Computed values

Formula  Space group  System  Method  Remark  Result
WCrSi₂ (tungsten chromium silicide)  P4mm  -  r²SCAN  -  ħω_p (intraband, unscreened) 3.20 eV; minimum Drude plasma frequency over polarization directions 2.70 eV; position of the lowest plasmon resonance 22.90 eV; solar absorptance αs (opaque) 45 %; visible light transmission (VLT) through a 10 nm film 18 %; width of the photon-energy range with hyperbolic dispersion 0.00 eV
sodium cerate (Na₂CeO₃)  C2/m  -  r2SCAN shifted to the HSE06 gap  -  refractive index extrapolated to infinite wavelength 1.87; ε_inf 3.49; RI at 589 nm 1.91; long-wavelength birefringence 0.120; refractive-index anisotropy at 589 nm 0.135; Abbe number (νd) 26
TlMnCrS₃ (thallium manganese chromium sulfide)  P2₁/m  -  r²SCAN  -  theoretical direct band gap 1.20 eV; theoretical band gap in the presence of spin-orbit coupling 0.89 eV
intermetallic Ba₁₀CaLa  I4/mmm  -  r²SCAN  -  calculated density 3.580 g/cm³; average nearest-neighbor distance ⟨dNN⟩ 4.226 Å; cell parameter a 6.895 Å; unit-cell parameter c 30.29 Å; mean nearest-neighbour (NN) distance of calcium for a coordination number of 8 4.111 Å; mean nearest-neighbour (NN) distance of lanthanum for a coordination number of 8 4.111 Å
KMn₅Br₁₂ (potassium manganese bromide)  C2/m  -  r2SCAN+U+rVV10  -  Js 0.55 T; spin polarization P at the Fermi energy 100 %
KCaRu2O8  P-3m1  -  HSE06  -  theoretical energy gap for one spin direction 3.99 eV
intermetallic La₂Co₄InGa₃  P4̄m2  -0.5% strain applied along the [001] axis  TASK  -  DOS within ~0.2 eV of EF 0.570 states/eV per atom
Tl2AgCuBr6  P21/c  -  r2SCAN+U+rVV10  -  DOS at EF with SOC 0.21 per eV per atom
CrSbTe₃  Pnma  -  r2SCAN+rVV10  -  K0 33 GPa
non-crystalline silicon-carbon-nitrogen-oxygen (22 at.% Si, 54 at.% C, 14 at.% N and 10 at.% O, 2.592 g/cm3)  -  -  r2SCAN+rVV10  a learned potential made the glass; this method failed its lab check; its conductivities tend to be low  AF thermal conductivity at 300 K 1.27 W/(m·K); thermal diffusivity κ/(ρc) at 300 K 0.662 mm²/s
BiSc₂O₂ (bismuth scandium oxide)  I4/mmm  -  r²SCAN  -  ħω_p (intraband, unscreened) 5.06 eV; minimum Drude plasma frequency over polarization directions 0.39 eV; position of the lowest plasmon resonance 1.87 eV; width Δ(ħω) of the transparency band above the plasmon 0.00 eV; solar absorptance αs (opaque) 50 %; visible light transmission (VLT) through a 10 nm film 55 %
Ta₂V₄C₃As₃  C2/c  -  r²SCAN  -  Ta-site Vzz -0.80 ×10²¹ V/m²; η of the EFG at Ta 0.90; Ta quadrupolar coupling magnitude 61.0 MHz; maximum tantalum nuclear quadrupole resonance (NQR) frequency 11.9 MHz
K3SbO4  P2/c  -  r²SCAN  -  elastic constant C46 -14.2 GPa
NiAs-type aluminum arsenide  -  -1% biaxial strain parallel to (0001)  AM05  -  DOS within ~0.2 eV of EF 0.222 states/eV per atom; average electron speed at the Fermi level 6.370 10⁵ m/s; E(ε) − E(0) 1.365 meV/atom; average in-plane stress (tensile positive) -1.404 GPa
CaSe₂ (calcium selenide)  I4/mcm  -  r²SCAN  -  average atomic basin volume of calcium from Bader analysis 13.8 Å3; average atomic basin volume of selenium from Bader analysis 29.9 Å3
Si₀.₀₆₂₅Ge₀.₉₃₇₅/Si₀.₂₁₈₇₅Ge₀.₇₈₁₂₅, pseudomorphic on Si(001)  -  -  HSE06 with spin–orbit coupling  -  band offset CBM(Si₀.₂₁₈₇₅Ge₀.₇₈₁₂₅) − CBM(Si₀.₀₆₂₅Ge₀.₉₃₇₅) -0.0744 eV; band offset VBM(Si₀.₀₆₂₅Ge₀.₉₃₇₅) − VBM(Si₀.₂₁₈₇₅Ge₀.₇₈₁₂₅) 0.165 eV; theoretical energy gap of Si₀.₀₆₂₅Ge₀.₉₃₇₅ 0.498 eV; theoretical energy gap of Si₀.₂₁₈₇₅Ge₀.₇₈₁₂₅ 0.590 eV
Gd2S3-type Sc2O3  Pnma  holes  r2SCAN with spin–orbit coupling  -  thermoelectric power at 300 K and a carrier density of 1e+18 cm⁻³ 690 μV/K; thermoelectric power at 300 K and a carrier density of 1e+19 cm⁻³ 492 μV/K; thermoelectric power at 300 K and a carrier density of 1e+20 cm⁻³ 298 μV/K; thermoelectric power at 300 K and a carrier density of 1e+21 cm⁻³ 112 μV/K
Dy3NiSi2  Pnma  -  r²SCAN  -  elastic constant C11 160 GPa; elastic constant C12 57.1 GPa; elastic constant C13 53.2 GPa; elastic constant C22 151 GPa; elastic constant C23 65.3 GPa; elastic constant C33 111 GPa
Au(001) on Ni2B(101) (CuAl2 structure)  -  -  r2SCAN+rVV10  -  ideal work of separation (W_sep) 3.03 J/m^2; effective work of adhesion min(W_sep, 2γ_metal) 2.79 J/m^2; contact angle 0 °; interfacial separation 1.85 Å
HgNp(SO₄)₂  P3̄m1  -  HSE06  -  theoretical direct band gap 1.62 eV
FrLi₂P (francium lithium phosphide)  Pmmn  -  r2SCAN+rVV10 shifted to the HSE06 gap  -  theoretical absorption onset relative to the band gap 0.53 eV; optical absorption edge at 10 μm⁻¹ (direct transitions only) 2.35 eV; absorption coefficient at 589 nm from direct transitions 8.1 per μm; photovoltaic efficiency limit of a 0.5 μm film from direct optical transitions 20.1 %
YCoRuP₂ (yttrium cobalt ruthenium phosphide)  I4̄m2  -  r²SCAN  -  real part of the relative permittivity at 633 nm 5.0; absorptive part ε2 of the complex permittivity for 633 nm light 16
3C-SiC  F-43m  Ba on Si's site  r2SCAN with HSE06 band edges  -  E(+2/+1) - E_VBM 0.96 eV; E_CBM - E(+2/+1) 1.27 eV; E(+1/0) - E_VBM 1.46 eV; E_CBM - E(+1/0) 0.77 eV; E(0/-1) - E_VBM 1.91 eV; E_CBM - E(0/-1) 0.32 eV
SrIr₂B₂ (strontium iridium boride)  Fddd  -  HSE06 with spin–orbit coupling  -  Sc (undoped, 300 K) 36 μV/K; Sc (undoped, 600 K) 71 μV/K; Sc (undoped, 900 K) 94 μV/K